Calculated properties

compound, space group, method, result
Al28Si6P21, #115, DFT-r2SCAN, unit-cell volume (55 atoms) 1110 Å³; volume per atom 20.18 Å³
InZnAsS, #160, DFT-PBEsol, unit-cell volume (hexagonal axes) 287.4 Å³; number of atoms in the cell 12
Ga3AlGe2O10, #8, DFT-r2SCAN, unit-cell volume 337.3 Å³; number of atoms in the cell 32
ZnSn5O6, #8, DFT-PBEsol, unit-cell volume (Z = 2) 438.1 Å³
YSc2N3, #139, DFT (LDA), unit-cell volume (12 atoms) 144.0 Å³
Pt7Co2, #162, r2SCAN+rVV10, unit-cell volume 129.8 Å³; number of atoms in the cell 9; volume per atom 14.42 Å³
PbSn2Si, #115, DFT-PBEsol, unit-cell volume (4 atoms) 127.4 Å³
Ru8Zn3Te19, #36, r2SCAN+rVV10, unit-cell volume 2746 Å³; number of formula units Z 4; volume per atom 22.88 Å³
AgFr2SbBr2Cl4, #139, DFT-r2SCAN, unit-cell volume (Z = 2) 655.8 Å³
Nb2PdPt5, C222, HISS, unit-cell volume (Z = 2) 244.5 Å³
Sc5SiTe4, #87, DFT-r2SCAN, unit-cell volume (Z = 2) 493.4 Å³; volume per atom 24.67 Å³
Fe24PoS47, #6, DFT-r2SCAN, unit-cell volume (Z = 1) 987.8 Å³
Ir3TiSc2, #10, SG4, unit-cell volume (Z = 1) 94.37 Å³
Nb12Ta6LiC15S6, #157, DFT-r2SCAN, unit-cell volume (40 atoms) 518.4 Å³
Ta3CoPd2Ge3, Amm2, MACE-MPA-0 (machine-learned potential), unit-cell volume (Z = 2) 275.5 Å³; volume per atom 15.31 Å³
Th11O12Te10, #139, r2SCAN+rVV10, unit-cell volume 1395 Å³; number of atoms in the cell 66; volume per atom 21.13 Å³